We ran r²SCANh on S$_{3}$SbSc (Pna2$_{1}$) and found that its theoretical direct band gap is 2.41 eV, its theoretical E$_{g}$^SOC is 2.17 eV, its crystal density is 3.84 g/cc and its E$_{compound}$ − E$_{competing}$ phases is 46 meV per atom. We ran HSE06 on N$_{4}$SmTb$_{2}$Y (P2/m) (remark: 4f levels left out) and found that its theoretical direct band gap is 0.81 eV. When fresnoite (Ba$_{2}$O$_{8}$Si$_{2}$Ti) is calculated with HSE06, the theoretical direct band gap is 5.93 eV and the theoretical E$_{g}$^SOC is 5.85 eV. We ran HSE06 on AlIrLiTa (F$\bar{4}$3m) and found that its theoretical direct band gap is 2.06 eV, its theoretical E$_{g}$^SOC is 0.98 eV and its theoretical E$_{g}$^dir (with SOC) is 1.94 eV.